- Na₂Zn(PO₄)(OH) (P2₁/c): DFT-r2SCAN elastic constant C44 23.9 GPa, elastic constant C55 22.7 GPa, elastic constant C66 34.0 GPa, elastic constant C15 4.5 GPa, elastic constant C25 -0.1 GPa, elastic constant C35 -4.7 GPa
- Sc₂AuSn (P2₁/m): DFT-r2SCAN elastic constant C11 157 GPa, elastic constant C12 56.8 GPa, elastic constant C13 62.8 GPa, elastic constant C22 160 GPa, elastic constant C23 78.9 GPa, elastic constant C33 97.5 GPa
- Y₂PtN₂ (I4/mmm): DFT-r2SCAN elastic constant C11 295 GPa, elastic constant C12 84.8 GPa, elastic constant C13 85.2 GPa, elastic constant C33 389 GPa, elastic constant C44 63.6 GPa, elastic constant C66 112 GPa
- CaIr2Ge2 (I4/mmm): DFT-r2SCAN elastic constant C11 253 GPa, elastic constant C12 95.7 GPa, elastic constant C13 74.9 GPa, elastic constant C33 196 GPa, elastic constant C44 63.2 GPa, elastic constant C66 104 GPa
- C₇H₄S₃ (C2/c): r2SCAN+rVV10 elastic constant C44 5.0 GPa, elastic constant C55 5.4 GPa, elastic constant C66 8.2 GPa, elastic constant C15 -1.9 GPa, elastic constant C25 -1.3 GPa, elastic constant C35 5.0 GPa
- Zr₇S₁₂ (P1̄): DFT-r2SCAN elastic constant C44 29.7 GPa, elastic constant C55 25.9 GPa, elastic constant C66 50.7 GPa, elastic constant C14 -2.1 GPa, elastic constant C15 -0.3 GPa, elastic constant C16 0.8 GPa
- CsK2Mn3(P2O7)2Cl (P2/c): r2SCAN+U elastic constant C46 -2.7 GPa
- Y₄AgIn₃ (P4/mmm): DFT-r2SCAN elastic constant C11 91.2 GPa, elastic constant C12 44.2 GPa, elastic constant C13 55.7 GPa, elastic constant C33 87.6 GPa, elastic constant C44 45.2 GPa, elastic constant C66 44.4 GPa